First-principles data

PET-OMat-S (machine-learned potential) predicts that calcium lead telluride (CaPb2Te3) in Immm, orthorhombic has a lowest Γ-point phonon frequency excluding acoustic modes (imaginary reported as negative) of 36.41 cm⁻¹, a directionally averaged lattice thermal conductivity κL at 300 K of 1.030 W/m·K and an isotopically pure lattice thermal conductivity κ_pure at 300 K, averaged over x, y and z of 1.033 W/m·K. DFT-PBEsol predicts that Hf2Ti2C in P-3m1 has a lowest Γ-point phonon frequency excluding acoustic modes (imaginary reported as negative) of 79.12 cm⁻¹. DFT-PBEsol gives magnesium cadmium zinc oxide (MgCdZnO3) in P3m1, trigonal (-1.5% isotropic strain within the (0001) plane) a lowest Γ-point phonon frequency excluding acoustic modes (imaginary reported as negative) of 46.73 cm⁻¹, a directionally averaged lattice thermal conductivity κL at 300 K of 15.23 W/m·K, a lattice thermal conductivity κ⊥ (normal to c) at 300 K of 18.98 W/m·K, a c-axis phonon thermal conductivity κph at T = 300 K of 7.743 W/m·K and an isotopically pure lattice thermal conductivity κ_pure at 300 K, averaged over x, y and z of 16.13 W/m·K. DFT-PBEsol predicts that MgZnO2 in R3m has a lowest Γ-point phonon frequency excluding acoustic modes (imaginary reported as negative) of 115.9 cm⁻¹, a directionally averaged lattice thermal conductivity κL at 300 K of 41.86 W/m·K, a lattice thermal conductivity κ⊥ (normal to c) at 300 K of 47.77 W/m·K, a c-axis phonon thermal conductivity κph at T = 300 K of 30.03 W/m·K and an isotopically pure lattice thermal conductivity κ_pure at 300 K, averaged over x, y and z of 45.60 W/m·K. PET-OMAD-S (machine-learned potential) gives the Hf-Zr-Ag compound HfZr3Ag2 in P4mm, tetragonal a lowest Γ-point phonon frequency excluding acoustic modes (imaginary reported as negative) of 65.97 cm⁻¹. DFT-r2SCAN gives Mg3BN3 in P4/mmm, tetragonal (-3% isotropic strain within the (001) plane) a lowest Γ-point phonon frequency excluding acoustic modes (imaginary reported as negative) of 151.9 cm⁻¹, a directionally averaged lattice thermal conductivity κL at 300 K of 28.30 W/m·K, a lattice thermal conductivity κ⊥ (normal to c) at 300 K of 32.67 W/m·K and an isotopically pure lattice thermal conductivity κ_pure at 300 K, averaged over x, y and z of 29.37 W/m·K. DFT-HSE06 predicts that Mg6InAl in Amm2 has a lowest Γ-point phonon frequency excluding acoustic modes (imaginary reported as negative) of 72.64 cm⁻¹. PET-OMAD-S (machine-learned potential) gives the Pd-Mg-Cu compound Pd2MgCu3 in P4/mmm, tetragonal (using the Pd2AgCu3 cell parameters) a lowest Γ-point phonon frequency excluding acoustic modes (imaginary reported as negative) of 103.7 cm⁻¹.